First-principles data

[r2SCAN+rVV10] MoRb2S3 (P-1, triclinic): volume of the conventional unit cell (Z = 2) = 365.8 Å³, volume per atom = 30.48 Å³